| compound | space group | case | measured | theory | remark | result |
|---|---|---|---|---|---|---|
| PdNi2Co2In | P3m1 | - | - | PBEsol | - | total magnetic moment per atom 0.62 Bohr magnetons per atom |
| AlV3 | No. 11 | - | - | r2SCAN | - | avg. Bader charge (V) 0.09 e; avg. Bader charge (Al) -0.27 e |
| HgCdO2 | C2/m | F on O's site, in equilibrium with the phases into which the crystal would decompose | - | r²SCAN with HSE06 band edges | further charges may be stable; The perfect crystal gains by a distortion that a defect or a carrier set off in another calculation, so it is probably unstable at 0 K, and these numbers are for the undistorted form | formation energy in the -1 charge state with the Fermi level at the valence band maximum 3.16 eV |
| Al4GaSb5 | No. 160 | - | Al0.8Ga0.2Sb (alloy, F-43m): band gap = 1.49 eV (300 K, cast ingot, p-type 8.6e17 to 2.8e18 cm-3, optical) | HSE06 | - | theoretical lowest direct bandgap 1.37 eV; theoretical SOC-corrected band gap 1.14 eV |
| HoH3 (holmium trihydride) | No. 165 | hole-type charge carriers | - | r²SCAN + spin-orbit coupling | The undoped crystal's own electrons and holes change the coefficient by 10 μV/K or more up to 10¹⁹ per cm³ at 300 K, up to 10¹⁹ at 600 K and up to 10²⁰ at 900 K, and the second set's often at heavier doping and lower temperature too. Those values hang on the gap, and on giving electrons and holes the same relaxation time. r2SCAN usually makes a gap too narrow. In the DFT code and without spin-orbit coupling, HSE06 gives these bands a gap of 0.18 eV | 600 K Seebeck coefficient when doped to 1e+18 carriers per cubic centimeter 15 μV/K; 600 K Seebeck coefficient when doped to 1e+19 carriers per cubic centimeter 38 μV/K; 600 K Seebeck coefficient when doped to 1e+20 carriers per cubic centimeter 85 μV/K |
| CdKICl2 | No. 63 | - | - | r²SCAN+rVV10 | - | conduction-band effective mass 0.42 mₑ |
| amorphous Hf55La39Ti6 oxide | - | - | - | r²SCAN+rVV10 | a learned potential made the glass | dens. 7.668 g/cm^3; elastic modulus (E) 104.612 GPa; average coordination number of the cations 6.451; average bond length d_avg 2.261 Å; per-atom formation energy -3.740 eV per atom |
| Mg3CaO4 | No. 47 | - | - | r2SCAN | - | energy above the ground-state hull 101 meV atom⁻¹; cohesive energy per atom 5.26 eV per atom; crystallographic density Dx 3.49 g/cm^3 |